We ran HSE on Ba8Zn4N4SbAs2P (Cm) and found that its energy of mixing from Ba4Zn2N2AsP and Ba4Zn2N2SbAs in the Pm structure is 0.293 meV/atom.